DFT results

Ta3Si in Pnma by DFT (r2SCAN) -> total spin moment 0.00 μB per formula unit
MgGa2Se4 in C2/m by r²SCAN+rVV10 -> total spin moment 0.00 μB per formula unit